First-principles data

Task: estimate the OFR2 result for perovskite Ti3AlC.
Answer: unit-cell volume 71.71 Å³ and number of formula units Z 1

Task: estimate the SevenNet-l3i5 (machine-learned potential) result for YHo3N4 (space group #221).
Answer: unit cell volume (Z = 1) 116.9 Å³

Q: What does rev-vdW-DF2 give for La6SiC2I6 (space group C2/m)?
A: The cell volume V is 988.5 Å³, the number of formula units Z is 2 and the volume per atom is 32.95 Å³.

Task: estimate the BEEF-vdW result for PtHg2 (space group #123).
Answer: unit-cell volume 72.33 Å³ and number of formula units Z 1

Q: What does BLYP give for delta-AuSn?
A: The unit cell volume (Z = 2) is 104.3 Å³.

Q: What does r2SCAN give for ThAgPO (space group #129)?
A: The unit cell volume is 139.6 Å³ and the number of formula units Z is 2.

Task: estimate the MACE-MPA-0 (machine-learned potential) result for V3Mn4Ga (space group #47).
Answer: cell volume V (Z = 1) 97.63 Å³

Task: estimate the LDA result for Rb4Au4Se2TeS (space group #44).
Answer: unit cell volume 722.6 Å³ and number of formula units Z 2

Q: What does PBE give for La2Te (space group #139)?
A: The conventional cell volume (6 atoms) is 202.9 Å³ and the volume per atom is 33.81 Å³.

Task: estimate the PBEsol result for K4ZnP2 (space group #20).
Answer: unit cell volume 854.7 Å³ and number of formula units Z 4

Q: What does PBE give for CsYMoWO8 (space group P3m1)?
A: The cell volume V is 271.4 Å³, the number of formula units Z is 1 and the volume per atom is 22.62 Å³.

Q: What does PBEsol give for VGe2 (space group I4/mmm)?
A: The unit cell volume is 86.04 Å³, the number of formula units Z is 2 and the volume per atom is 14.34 Å³.

Q: What does PET-OMat-S (machine-learned potential) give for Li2AgIn (space group #216)?
A: The cell volume (16 atoms) is 286.6 Å³ and the volume per atom is 17.91 Å³.

Q: What does PBEsol give for K4Nb2S11 (space group Pca21)?
A: The cell volume V (68 atoms) is 1735 Å³.

Q: What does HSE06 give for RuC2 (space group #71)?
A: The conventional cell volume is 54.35 Å³, the number of formula units Z is 2 and the volume per atom is 9.059 Å³.

Q: What does r2SCAN give for K2CS3 (space group #15)?
A: The volume of the conventional unit cell (Z = 4) is 646.8 Å³.

Q: What does r2SCAN give for MgAu(CN)3 (space group C2/m)?
A: The conventional cell volume is 522.9 Å³ and the number of atoms in the cell is 32.

Task: estimate the HSE06 result for Ba4SiP4 (space group #218).
Answer: cell volume 2220 Å³ and number of atoms in the cell 72

Q: What does r2SCAN give for CsK2AsO4 (space group I-42m)?
A: The cell volume is 322.1 Å³ and the number of formula units Z is 2.

Q: What does LDA give for CsAuPbTe2 (space group Cmme)?
A: The unit cell volume is 719.8 Å³ and the number of formula units Z is 4.

Q: What does r2SCAN give for Ni5SnSi (space group P4/mmm)?
A: The unit-cell volume (7 atoms) is 86.45 Å³.

Task: estimate the AM05 result for Cu2Sn (space group #129).
Answer: unit cell volume 92.92 Å³ and number of atoms in the cell 6

Q: What does MACE-MPA-0 (machine-learned potential) give for Cu2SnSb (space group R3m)?
A: The unit cell volume (hexagonal axes, 12 atoms) is 247.8 Å³.

Task: estimate the r2SCAN result for boron suboxide (space group #63).
Answer: unit cell volume 409.4 Å³ and number of atoms in the cell 56